With r²SCAN+U, we obtain for Mg14 Ni1 O16 Sr1 [Pmmm] a maximum spin moment within an atomic sphere of 1.64 μ_B.

With r2SCAN, we obtain for U3Pt3Sb4 [I-43d] a maximum spin moment within an atomic sphere of 2.14 μ_B, a mean spin-splitting energy over the uppermost 1 eV of the occupied bands of 0.019 eV, an avg. spin splitting (CBM to CBM + 1 eV) of 0.015 eV and an E(best non-AM order) − E(best AM order) of 0.2 meV per magnetic atom.

Calculations on Nb2Mn4Al3C3 [C2/c] with r2SCAN yield a maximum spin moment within an atomic sphere of 2.19 μ_B and an E(best non-AM order) − E(best AM order) of -19 meV per magnetic atom.

Calculations on Fe1 Ir3 Sc4 [I4/mmm] with r2SCAN yield a maximum spin moment within an atomic sphere of 2.38 μ_B.